Computed values

At the r2SCAN+rVV10 level, ordered Cs₀.₅Rb₀.₅S (Pmmn) shows a formation energy per atom of -1.11 eV atom⁻¹. According to r2SCAN+rVV10, Be3HCl5 (C2/m) has a formation energy per atom of -1.41 eV atom⁻¹. At the r2SCAN+U+rVV10 level, Tl₃Fe₂Cl₉ (P6₃mc) shows a formation energy per atom of -1.13 eV atom⁻¹. At the r2SCAN level, LiBa4Sb3O12 (Im-3m) shows a formation energy per atom of -2.38 eV atom⁻¹. At the r2SCAN level, NaSnP (P63mc) shows a formation energy per atom of -0.36 eV atom⁻¹. At the PBEsol level, Na₂PtPb (P6₃/mmc) shows a formation energy per atom of -0.19 eV atom⁻¹. At the r2SCAN+rVV10 level, PbPo (Fm-3m) shows a formation energy per atom of -0.33 eV atom⁻¹. At the r2SCANh level, wolframite InTaO4 (P2/c) shows a formation energy per atom of -2.65 eV atom⁻¹. According to r2SCAN+rVV10, K₃YI₆ (R3) has a formation energy per atom of -1.65 eV atom⁻¹. At the r2SCAN+rVV10 level, Tl2CdSnS4 (I-42m) shows a formation energy per atom of -0.58 eV atom⁻¹. According to r2SCAN, ZrNb₃ (P4/nmm) has a formation energy per atom of 0.04 eV atom⁻¹. According to PBE, LaPt₂Al (R3̄m) has a formation energy per atom of -1.11 eV atom⁻¹. At the r2SCAN level, CaLa₂S₃F₂ (P4/nmm) shows a formation energy per atom of -3.18 eV atom⁻¹. According to optB86b-vdW, ZrSiTe (P4/nmm) has a formation energy per atom of -0.84 eV atom⁻¹. At the r2SCAN+D3(BJ) level, SrGe₂ (P3̄m1) shows a formation energy per atom of -0.59 eV atom⁻¹. At the r2SCAN level, CdCN₂ (P6₃/mmc) shows a formation energy per atom of -0.01 eV atom⁻¹. At the r2SCAN level, YZnIn₆P₈ (F4̄3m) shows a formation energy per atom of -0.39 eV atom⁻¹. According to r2SCAN+rVV10, Cs3Pt2Ge2Br (F-43m) has a formation energy per atom of -0.57 eV atom⁻¹. At the r2SCAN+rVV10 level, beta-Hg₂MoO₄ shows a formation energy per atom of -1.38 eV atom⁻¹. At the HSE06 level, CuSi2N3 (Cmc21) shows a formation energy per atom of -0.82 eV atom⁻¹. According to r2SCAN, Mn₅Co₈Al₃ (C2/m) has a formation energy per atom of -0.30 eV atom⁻¹. According to r2SCAN+rVV10, ThSnF₈ (Pmm2) has a formation energy per atom of -3.47 eV atom⁻¹. At the LDA level, half-Heusler HfNiSn (F-43m) shows a formation energy per atom of -0.73 eV atom⁻¹. At the r2SCAN+rVV10 level, BPS₄ (I222) shows a formation energy per atom of -0.35 eV atom⁻¹. At the r2SCAN+rVV10 level, rock-salt ZnTe (Fm3̄m) shows a formation energy per atom of -0.23 eV atom⁻¹. In the lab, ZnTe (zincblende, F-43m) shows a formation enthalpy of -119.2 kJ/mol (298 K). According to r2SCAN, RbFeCoH₆ (P3m1) (ISPIN = 1) has a formation energy per atom of 0.09 eV atom⁻¹. According to r2SCAN+D4, RhO(OH) (Fdd2) has a formation energy per atom of -1.05 eV atom⁻¹. At the r2SCAN+rVV10 level, CsBr2F (P4/mmm) shows a formation energy per atom of -1.51 eV atom⁻¹. According to r2SCAN+U+rVV10, LiFeRuI₆ (P312) has a formation energy per atom of -0.46 eV atom⁻¹. According to PBEsol, Ti₂VH₇ (P3̄m1) has a formation energy per atom of -0.41 eV atom⁻¹. At the PBE level, rock-salt CeN (ISPIN = 1) shows a formation energy per atom of -1.46 eV atom⁻¹. Experiment gives CeN (Fm-3m) a formation enthalpy of -326.4 kJ/mol (298 K). According to PBE, Cr₃O₅ (C2/c) has a formation energy per atom of -1.94 eV atom⁻¹.